According to DFT (PBEsol), Y3GaO6 [Cmc2_1] has a unit cell volume of 521.5 Å³ and a number of atoms in the cell of 40.

According to r2SCAN meta-GGA, Li2EuYbSb2 [Pmn2_1] has a unit cell volume of 299.2 Å³, a number of formula units Z of 2 and a volume per atom of 24.93 Å³.

According to r2SCAN meta-GGA, LuBiAl2O6 [Fm-3m] has a unit cell volume of 405.6 Å³ and a number of formula units Z of 4.

According to DFT (PBEsol), Zr4InB2S [P-6m2] has a unit cell volume (Z = 1) of 140.8 Å³ and a volume per atom of 17.60 Å³.